First-principles data

Tl<sub>8</sub>RuP<sub>7</sub>O<sub>16</sub>F<sub>16</sub> (#38) was studied in r2SCAN+rVV10, where its conventional cell volume equals 1591 Å³, its number of atoms in the cell equals 96 and its volume per atom equals 16.57 Å³. ZrTe (P-6m2) was studied in r2SCAN, where its volume of the conventional unit cell equals 48.53 Å³ and its number of atoms in the cell equals 2. CdNi<sub>2</sub>Cl<sub>6</sub> (cadmium nickel chloride) (#162) was studied in r2SCAN+U+rVV10, where its unit cell volume equals 194.8 Å³ and its number of atoms in the cell equals 9. Within BEEF-vdW, TaV<sub>3</sub>Cu<sub>2</sub> intermetallic (#38) is found to have a volume of the conventional unit cell of 167.7 Å³ and a number of atoms in the cell of 12. Within r2SCAN, YZnIn<sub>2</sub> intermetallic (#123) is found to have a cell volume (Z = 1) of 89.48 Å³. Within r2SCAN, AuIrSe<sub>2</sub> (gold iridium selenide) (#166) is found to have a cell volume (hexagonal axes, 12 atoms) of 267.5 Å³. Ca<sub>6</sub>Sc<sub>2</sub>N<sub>2</sub>BiSb<sub>3</sub> (#5) was studied in r2SCAN, where its cell volume (28 atoms) equals 688.2 Å³ and its volume per atom equals 24.58 Å³. Ni<sub>4</sub>Ga<sub>4</sub>SiGe (#12) was studied in HSE06, where its volume of the conventional unit cell equals 267.2 Å³ and its number of formula units Z equals 2. CuZn<sub>4</sub> intermetallic (#87) was studied in r2SCAN, where its unit-cell volume (Z = 2) equals 132.9 Å³. Within PBE, AlIn<sub>3</sub>Sb<sub>4</sub> (aluminum indium antimonide) (#215) is found to have a volume of the unit cell (8 atoms) of 278.8 Å³ and a volume per atom of 34.85 Å³. Within r2SCAN, Hf2Ti2N (Cmmm) is found to have a conventional cell volume (10 atoms) of 165.7 Å³. Within vdW-DF3-opt2, tetragonal PtS is found to have a unit cell volume of 74.84 Å³ and a number of formula units Z of 2. RbCu2NbSe2S2 (P-4) was studied in r2SCAN+rVV10, where its volume of the conventional unit cell (Z = 4) equals 910.4 Å³ and its volume per atom equals 28.45 Å³. ZrTa<sub>2</sub>W intermetallic (#123) was studied in PET-OMat-S (machine-learned potential), where its unit cell volume (4 atoms) equals 75.58 Å³ and its volume per atom equals 18.89 Å³. Within r2SCAN, Ba3Er2O6 (R-3c) is found to have a unit cell volume (hexagonal axes, Z = 6) of 1158 Å³. Sr2HfSnO6 (C2/m) was studied in PBEsol, where its cell volume V (20 atoms) equals 267.1 Å³. Within r2SCAN+rVV10, MgZn4Te5 (P3m1) is found to have a unit cell volume of 582.6 Å³ and a number of formula units Z of 2. Within PBEsol, ReFeP (rhenium iron phosphide) (#62) is found to have a unit cell volume of 138.4 Å³ and a number of formula units Z of 4. Ta<sub>3</sub>N<sub>3</sub>SeS<sub>2</sub> (#59) was studied in B3LYP, where its cell volume (18 atoms) equals 540.5 Å³. Within optPBE-vdW, TaNb3S8 (R3m) is found to have a unit-cell volume (hexagonal axes) of 731.6 Å³ and a number of formula units Z of 3. Within r2SCAN, Ca<sub>3</sub>MgO<sub>4</sub> (calcium magnesium oxide) (#65) is found to have a volume of the unit cell of 203.4 Å³ and a number of formula units Z of 2. Cs2Ca2BiSb (Pmma) was studied in r2SCAN+rVV10, where its volume of the conventional unit cell (12 atoms) equals 522.1 Å³ and its volume per atom equals 43.51 Å³. BaCaCu<sub>4</sub>Si<sub>4</sub>N<sub>2</sub> (#65) was studied in PET-OMAD-S (machine-learned potential), where its conventional cell volume (24 atoms) equals 370.7 Å³ and its volume per atom equals 15.45 Å³. YZnAsO (#129) was studied in MACE-MPA-0 (machine-learned potential), where its unit cell volume equals 139.0 Å³ and its number of formula units Z equals 2. Mn<sub>3</sub>Pd<sub>3</sub>SiGe<sub>2</sub> (#189) was studied in LDA, where its unit cell volume equals 123.0 Å³, its number of formula units Z equals 1 and its volume per atom equals 13.67 Å³. Within HSE06, Ca<sub>10</sub>Ge<sub>16</sub>B<sub>6</sub>O<sub>51</sub> (#32) is found to have a unit cell volume (166 atoms) of 1889 Å³. Within r2SCAN, Ca<sub>4</sub>AlCo<sub>3</sub>O<sub>10</sub> (calcium aluminum cobalt oxide) (#8) is found to have a cell volume (Z = 2) of 422.4 Å³ and a volume per atom of 11.73 Å³. Zr<sub>5</sub>Hg<sub>3</sub> intermetallic (#123) was studied in r2SCAN, where its volume of the unit cell equals 175.5 Å³ and its number of atoms in the cell equals 8. Within r2SCAN+D4, Hg<sub>2</sub>AuSe<sub>2</sub>F (#5) is found to have a volume of the unit cell (Z = 4) of 601.2 Å³. Within HSE06, thortveitite-type In<sub>2</sub>Ge<sub>2</sub>O<sub>7</sub> (#12) is found to have a cell volume V (22 atoms) of 285.6 Å³ and a volume per atom of 12.98 Å³. Within RPBE, PbGe11 (P3m1) is found to have a conventional cell volume of 323.8 Å³ and a number of formula units Z of 1. Lu<sub>3</sub>Os intermetallic (#62) was studied in r2SCAN, where its unit cell volume equals 393.4 Å³ and its number of formula units Z equals 4.